Calculations on BeCs2Br4 (P2_1/m, #11) with r2SCAN+rVV10 shifted to the HSE06 gap yield an onset of direct absorption at 1 per μm of 6.11 eV, a calculated onset above band gap of 0.41 eV, an onset of direct absorption at 10 per μm of 6.76 eV, a direct absorption at 589 nm of 0.00 per μm and an efficiency of an ideal solar cell 0.5 μm thick by direct absorption of 0.0 %. Calculations on C11H24N2O4 (P1, #1) with r2SCAN+rVV10 shifted to the HSE06 gap yield an onset of direct absorption at 1 per μm of 6.95 eV, a calculated onset above band gap of 0.09 eV, an onset of direct absorption at 10 per μm of 7.59 eV, a direct absorption at 589 nm of 0.00 per μm and an efficiency of an ideal solar cell 0.5 μm thick by direct absorption of 0.0 %. With r2SCAN+rVV10 shifted to the HSE06 gap, we obtain for N4H18Te2O10F6S2 (P1, #1) an onset of direct absorption at 1 per μm of 6.15 eV, a calculated onset above band gap of 0.00 eV, an onset of direct absorption at 10 per μm of 6.21 eV, a direct absorption at 589 nm of 0.00 per μm and an efficiency of an ideal solar cell 0.5 μm thick by direct absorption of 0.0 %. With r2SCAN+rVV10 shifted to the HSE06 gap, we obtain for C17H14Cl2O4 (P-1, #2) an onset of direct absorption at 1 per μm of 5.04 eV, a calculated onset above band gap of 0.04 eV, an onset of direct absorption at 10 per μm of 5.17 eV, a direct absorption at 589 nm of 0.00 per μm and an efficiency of an ideal solar cell 0.5 μm thick by direct absorption of 0.0 %. With r2SCAN+rVV10 shifted to the HSE06 gap, we obtain for C13H16N4O2 (P-1, #2) an onset of direct absorption at 1 per μm of 3.67 eV, a calculated onset above band gap of 0.06 eV, an onset of direct absorption at 10 per μm of 3.74 eV, a direct absorption at 589 nm of 0.00 per μm and an efficiency of an ideal solar cell 0.5 μm thick by direct absorption of 0.7 %. Calculations on C18H28CoN6O12 (P-1, #2) with r2SCAN+rVV10 shifted to the HSE06 gap yield an onset of direct absorption at 1 per μm of 3.86 eV, a calculated onset above band gap of 0.09 eV, an onset of direct absorption at 10 per μm of 5.48 eV, a direct absorption at 589 nm of 0.00 per μm and an efficiency of an ideal solar cell 0.5 μm thick by direct absorption of 0.1 %. Calculations on PuCa3Na2O6 (C2/m, #12) with r2SCAN shifted to the HSE06 gap yield an onset of direct absorption at 1 per μm of 3.57 eV, a calculated onset above band gap of 0.10 eV, an onset of direct absorption at 10 per μm of 5.87 eV, a direct absorption at 589 nm of 0.00 per μm and an efficiency of an ideal solar cell 0.5 μm thick by direct absorption of 0.6 %. With r2SCAN+rVV10 shifted to the HSE06 gap, we obtain for CaAgNaCl4 (Imma, #74) an onset of direct absorption at 1 per μm of 5.00 eV, a calculated onset above band gap of 0.07 eV, an onset of direct absorption at 10 per μm of 6.15 eV, a direct absorption at 589 nm of 0.00 per μm and an efficiency of an ideal solar cell 0.5 μm thick by direct absorption of 0.0 %. Calculations on C8H11BF4N6O2 (P-1, #2) with r2SCAN+rVV10 shifted to the HSE06 gap yield an onset of direct absorption at 1 per μm of 4.10 eV, a calculated onset above band gap of 0.03 eV, an onset of direct absorption at 10 per μm of 4.52 eV, a direct absorption at 589 nm of 0.00 per μm and an efficiency of an ideal solar cell 0.5 μm thick by direct absorption of 0.0 %. With r2SCAN+rVV10 shifted to the HSE06 gap, we obtain for InTl3Cs2Br6 (C2/m, #12) an onset of direct absorption at 1 per μm of 3.15 eV, a calculated onset above band gap of 0.02 eV, an onset of direct absorption at 10 per μm of 3.87 eV, a direct absorption at 589 nm of 0.00 per μm and an efficiency of an ideal solar cell 0.5 μm thick by direct absorption of 3.0 %. Calculations on C20H16Cd2N10O16 (P-1, #2) with r2SCAN+rVV10 shifted to the HSE06 gap yield an onset of direct absorption at 1 per μm of 3.06 eV, a calculated onset above band gap of 0.01 eV, an onset of direct absorption at 10 per μm of 3.06 eV, a direct absorption at 589 nm of 0.00 per μm and an efficiency of an ideal solar cell 0.5 μm thick by direct absorption of 4.0 %. Calculations on Mg2ScO5B (Pbam, #55) with r2SCAN shifted to the HSE06 gap yield an onset of direct absorption at 1 per μm of 6.65 eV, a calculated onset above band gap of 0.05 eV, an onset of direct absorption at 10 per μm of 6.96 eV, a direct absorption at 589 nm of 0.00 per μm and an efficiency of an ideal solar cell 0.5 μm thick by direct absorption of 0.0 %. With r2SCAN+rVV10 shifted to the HSE06 gap, we obtain for C7H6Cu2I2N2 (P21/c) an onset of direct absorption at 1 per μm of 3.65 eV, a calculated onset above band gap of 0.04 eV, an onset of direct absorption at 10 per μm of 4.49 eV, a direct absorption at 589 nm of 0.00 per μm and an efficiency of an ideal solar cell 0.5 μm thick by direct absorption of 0.6 %. Calculations on RbNp2Cl7 (Cmmm) with r2SCAN+rVV10 shifted to the HSE06 gap yield an onset of direct absorption at 1 per μm of 3.58 eV, a calculated onset above band gap of 0.05 eV, a direct absorption at 589 nm of 0.00 per μm and an efficiency of an ideal solar cell 0.5 μm thick by direct absorption of 0.9 %. Calculations on C13H15O4P (P2_1, #4) with r2SCAN+rVV10 shifted to the HSE06 gap yield an onset of direct absorption at 1 per μm of 3.87 eV, a calculated onset above band gap of 0.04 eV, an onset of direct absorption at 10 per μm of 3.90 eV, a direct absorption at 589 nm of 0.00 per μm and an efficiency of an ideal solar cell 0.5 μm thick by direct absorption of 0.1 %. With r2SCAN+rVV10 shifted to the HSE06 gap, we obtain for C14H24N6O12S2Zn (P-1) an onset of direct absorption at 1 per μm of 3.22 eV, a calculated onset above band gap of 0.10 eV, an onset of direct absorption at 10 per μm of 3.26 eV, a direct absorption at 589 nm of 0.00 per μm and an efficiency of an ideal solar cell 0.5 μm thick by direct absorption of 1.9 %. Calculations on LaB2O4Br (P-1) with r2SCAN shifted to the HSE06 gap yield an onset of direct absorption at 1 per μm of 5.53 eV, a calculated onset above band gap of 0.03 eV, an onset of direct absorption at 10 per μm of 6.63 eV, a direct absorption at 589 nm of 0.00 per μm and an efficiency of an ideal solar cell 0.5 μm thick by direct absorption of 0.0 %. Calculations on Na2H2P2O6·6H2O (C2/c) with r2SCAN+rVV10 shifted to the HSE06 gap yield an onset of direct absorption at 1 per μm of 7.18 eV, a calculated onset above band gap of 0.35 eV, an onset of direct absorption at 10 per μm of 7.83 eV, a direct absorption at 589 nm of 0.00 per μm and an efficiency of an ideal solar cell 0.5 μm thick by direct absorption of 0.0 %. Calculations on CsCuICl6 (P1) with r2SCAN+rVV10 shifted to the HSE06 gap yield an onset of direct absorption at 1 per μm of 2.78 eV, a calculated onset above band gap of 0.18 eV, an onset of direct absorption at 10 per μm of 3.80 eV, a direct absorption at 589 nm of 0.00 per μm and an efficiency of an ideal solar cell 0.5 μm thick by direct absorption of 6.6 %. With r2SCAN+rVV10 shifted to the HSE06 gap, we obtain for C12H17NO2S4 (P-1, #2) an onset of direct absorption at 1 per μm of 4.57 eV, a calculated onset above band gap of 0.07 eV, an onset of direct absorption at 10 per μm of 4.77 eV, a direct absorption at 589 nm of 0.00 per μm and an efficiency of an ideal solar cell 0.5 μm thick by direct absorption of 0.0 %. With r2SCAN shifted to the HSE06 gap + SOC, we obtain for PbRbClF2 (Cmcm, #63) an onset of direct absorption at 1 per μm of 5.11 eV, a calculated onset above band gap of 0.07 eV, an onset of direct absorption at 10 per μm of 5.30 eV, a direct absorption at 589 nm of 0.00 per μm and an efficiency of an ideal solar cell 0.5 μm thick by direct absorption of 0.0 %. With r2SCAN shifted to the HSE06 gap, we obtain for CsH2PO4 (P2_1/c, #14) an onset of direct absorption at 1 per μm of 8.25 eV, a calculated onset above band gap of 1.19 eV, an onset of direct absorption at 10 per μm of 9.00 eV, a direct absorption at 589 nm of 0.00 per μm and an efficiency of an ideal solar cell 0.5 μm thick by direct absorption of 0.0 %. Calculations on ordered Rb0.25Na0.5Li0.25F (Cmcm, #63) with r2SCAN shifted to the HSE06 gap yield an onset of direct absorption at 1 per μm of 8.52 eV, a calculated onset above band gap of 0.03 eV, an onset of direct absorption at 10 per μm of 9.12 eV, a direct absorption at 589 nm of 0.00 per μm and an efficiency of an ideal solar cell 0.5 μm thick by direct absorption of 0.0 %. With r2SCAN+U shifted to the HSE06 gap, we obtain for tetragonal RbCrF3 perovskite (I4/mcm) an onset of direct absorption at 1 per μm of 4.00 eV, a calculated onset above band gap of 0.03 eV, an onset of direct absorption at 10 per μm of 4.13 eV, a direct absorption at 589 nm of 0.00 per μm and an efficiency of an ideal solar cell 0.5 μm thick by direct absorption of 0.0 %. Calculations on V6Ca10O25 (P-3, #147) with r2SCAN shifted to the HSE06 gap yield an onset of direct absorption at 1 per μm of 4.11 eV, a calculated onset above band gap of 0.11 eV, an onset of direct absorption at 10 per μm of 5.54 eV, a direct absorption at 589 nm of 0.00 per μm and an efficiency of an ideal solar cell 0.5 μm thick by direct absorption of 0.0 %. With r2SCAN shifted to the HSE06 gap, we obtain for Ti2Pb2K2O7 (P-3, #147) an onset of direct absorption at 1 per μm of 4.46 eV, a calculated onset above band gap of 0.37 eV, an onset of direct absorption at 10 per μm of 4.63 eV, a direct absorption at 589 nm of 0.00 per μm and an efficiency of an ideal solar cell 0.5 μm thick by direct absorption of 0.0 %. With r2SCAN shifted to the HSE06 gap, we obtain for CaTlRbF4 (I4mm, #107) an onset of direct absorption at 1 per μm of 5.48 eV, a calculated onset above band gap of 0.00 eV, an onset of direct absorption at 10 per μm of 5.50 eV, a direct absorption at 589 nm of 0.00 per μm and an efficiency of an ideal solar cell 0.5 μm thick by direct absorption of 0.0 %. With r2SCAN shifted to the HSE06 gap, we obtain for Zn2Ba2ClF7 (P2_1/m, #11) an onset of direct absorption at 1 per μm of 6.81 eV, a calculated onset above band gap of 0.46 eV, an onset of direct absorption at 10 per μm of 7.80 eV, a direct absorption at 589 nm of 0.00 per μm and an efficiency of an ideal solar cell 0.5 μm thick by direct absorption of 0.0 %. Calculations on KGaSn2F8 (P-1) with r2SCAN shifted to the HSE06 gap yield an onset of direct absorption at 1 per μm of 5.11 eV, a calculated onset above band gap of 0.29 eV, an onset of direct absorption at 10 per μm of 5.65 eV, a direct absorption at 589 nm of 0.00 per μm and an efficiency of an ideal solar cell 0.5 μm thick by direct absorption of 0.0 %. With r2SCAN+U+rVV10 shifted to the HSE06 gap, we obtain for CrRb2Br2Cl2 (Cmce, #64) an onset of direct absorption at 1 per μm of 2.86 eV, a calculated onset above band gap of 0.00 eV, an onset of direct absorption at 10 per μm of 2.89 eV, a direct absorption at 589 nm of 0.00 per μm and an efficiency of an ideal solar cell 0.5 μm thick by direct absorption of 6.1 %. Calculations on BaV(SO4)2 (R-3) with r2SCAN+U shifted to the HSE06 gap yield an onset of direct absorption at 1 per μm of 4.83 eV, a calculated onset above band gap of 0.07 eV, an onset of direct absorption at 10 per μm of 8.13 eV, a direct absorption at 589 nm of 0.00 per μm and an efficiency of an ideal solar cell 0.5 μm thick by direct absorption of 0.0 %. Calculations on AcBS3 (Pna2_1, #33) with r2SCAN shifted to the HSE06 gap yield an onset of direct absorption at 1 per μm of 3.79 eV, a calculated onset above band gap of 0.05 eV, an onset of direct absorption at 10 per μm of 4.17 eV, a direct absorption at 589 nm of 0.00 per μm and an efficiency of an ideal solar cell 0.5 μm thick by direct absorption of 0.3 %.